Calculated properties

Zn₂SiS₄ [I4̄2m] by r²SCAN -> electrons per atom (filled shells, Zn 3d) 10, band centre from the valence band top (filled shells, Zn 3d) -6.07 eV, electrons per atom (filled shells, Si 3p) 2.2, electrons per atom (filled shells, S 3p) 4.9, band centre from the valence band top (filled shells, S 3p) -2.45 eV
Cs₃BaGe₂Cl₉ [P3̄m1] by r²SCAN+rVV10 -> calculated least direct gap 2.80 eV
Sr₃MgSb₂O₉ [P3̄m1] by r²SCAN + SOC -> valence spin splitting 0.00 meV, valence spin splitting coefficient α 0.00 eV Å, conduction spin splitting 0.00 meV, conduction spin splitting coefficient α 0.00 eV Å
Pb₂C [Fm3̄m] by r²SCAN -> density 10.05 g/cm³, mean distance to the nearest neighbour 2.839 Å, lattice constant a 6.557 Å, mean distance from the Pb site to its 4 nearest neighbours 2.839 Å
Ti₈Nb₃SbO₂₆ [P2/m] by r²SCAN -> volume 12.7 Å³/atom
C₁₄H₁₂CoN₄O₅ [C2/m] by r²SCAN+rVV10 -> magnetisation 0.099 T
Zr2FeGe2 [P4/mbm] by r²SCAN + SOC -> orbital moments (spins along c, Fe) 0.059 μB
Pd₄AgSe [P2₁/m] by r²SCAN -> field gradient Vzz (Ag) 3.59 ×10²¹ V/m², field gradient's asymmetry (Ag) 0.23, field gradient Vzz (Se) 6.84 ×10²¹ V/m², field gradient's asymmetry (Se) 0.49